First-principles data

compound & functional & remark & result \\
\hline
PrSF(001)/MoSe$_{2}$(0001) & r²SCAN+rVV10 & - & work of separation 0.302 J m-2; shortest distance across the interface 3.55 Å; interface dipole 0.0431 eV \\
Pt(100)/YB$_{4}$(001) & r²SCAN+rVV10 & - & work of separation 4.99 J m-2; shortest distance across the interface 2.10 Å; contact potential difference Φ(Pt) − Φ(YB$_{4}$) 2.54 eV \\
Sc$_{2}$C(01$\bar{1}$1)/SiB$_{3}$(010) & r²SCAN+rVV10 & this method failed a lab check: work of separation & work of separation 3.00 J m-2 \\
MgAl$_{2}$Se$_{4}$(0001)/Na$_{2}$HgO$_{2}$(001) & r²SCAN+rVV10 & - & work of separation 0.25 J m-2; shortest distance across the interface 3.03 Å; interface dipole 0.35 eV \\
1T'-MoTe$_{2}$(001)/CaSe(100), fit 2 & r²SCAN+rVV10 & this method failed a lab check: work of separation & work of separation 0.301 J m-2 \\
KLaO$_{2}$(0001)/Bi$_{2}$O$_{2}$Se(101) & r²SCAN+rVV10 & - & work of separation 0.89 J m-2; shortest distance across the interface 2.32 Å; interface dipole -3.21 eV \\
P-3m1 Ge2As2Te5(0001) on F-43m GaAs(111)B & r²SCAN+rVV10 & - & work of separation 0.475 J m-2; shortest distance across the interface 2.65 Å; interface dipole -0.624 eV \\
cubic TaN(100)/RbSmSe$_{2}$(10$\bar{1}$4) & r²SCAN+rVV10 & this method failed a lab check: work of separation & work of separation 1.07 J m-2 \\
Mo$_{3}$Ge(100)/Mg(0001) & r²SCAN+rVV10 & - & work of separation 2.38 J m-2; shortest distance across the interface 2.62 Å; contact potential difference Φ(Mo$_{3}$Ge) − Φ(Mg) 0.226 eV \\
SrNiF$_{6}$(10$\bar{1}$0)/CdAs$_{2}$O$_{6}$(10$\bar{1}$0) & r²SCAN+rVV10 & - & work of separation 0.37 J m-2; shortest distance across the interface 2.49 Å; interface dipole -0.35 eV \\
BaTe(100)/ScBO$_{3}$(10$\bar{1}$4) & r²SCAN+rVV10 & - & work of separation 0.703 J m-2; shortest distance across the interface 2.69 Å; interface dipole -0.432 eV \\
MgO(100)/cubic CdS(100) & r²SCAN+rVV10 & - & work of separation 0.650 J m-2; shortest distance across the interface 2.33 Å; interface dipole -0.666 eV \\